DFT results

| formula | space group | method | result | lab value |
|---|---|---|---|---|
| SrSc2O4 | Pnma | DFT (r2SCAN) | ρ_calc 4.60 g cm⁻³; E_compound − E_competing phases -42 meV atom⁻¹; atomisation energy per atom 6.68 eV/atom | density = 4.59 g/cm³ |
| LiBe2CrO4 | P3m1 | r2SCAN+U | ρ_calc 3.62 g cm⁻³ | - |